{"compound": "monoclinic SnGaPd2", "space_group": "P21, No. 4", "method": "r²SCAN", "energy of formation [eV per atom]": -0.49}
{"compound": "MnPd2O6", "space_group": "P-31m", "method": "r²SCAN+U", "energy of formation [eV per atom]": -0.93}